Computed values

Calculations on NbScGd2O7 (space group Imma) with PBE+U yield a volume of the conventional unit cell (44 atoms) of 583.9 Å³ and a volume per atom of 13.27 Å³.